LuScCoSi2 (space group C2/m) by DFT-r2SCAN -> magnetization M 0.1 μB/atom